Simulation summary

trigonal Ni$_{5}$Al$_{3}$ (#156) was studied in HISS (remark: doubtful: the cell isn't fully relaxed; another spin order may be lower), where its magnetic moment per formula unit equals 2.16 μB.
orthorhombic NaTaWN$_{4}$ (#31) was studied in r2SCAN+rVV10, where its magnetic moment equals 0.00 μB/formula unit.
Within r2SCAN+rVV10, monoclinic Pb(AsF$_{6}$)F (#12) is found to have a magnetic moment of 0.00 μB per formula unit.
Within rev-vdW-DF2, rhombohedral Pt$_{2}$B (#166) is found to have a total magnetic moment of 0.00 μB/formula unit.
Within r2SCAN, orthorhombic Zr$_{2}$P (#62) is found to have a total magnetic moment per formula unit of 0.00 μB.
Fe2GeO4 (Fd-3m) was studied in r2SCAN, where its total spin moment per formula unit equals 8.00 μB.
cubic FeNiAl$_{2}$ (#225) was studied in r2SCAN (remark: other calculations of this phase find no net moment), where its total magnetic moment equals 0.78 μB per formula unit.
Within r2SCAN+rVV10, Ba5YO6 (C2/m) is found to have a magnetic moment of 0.00 μB per formula unit.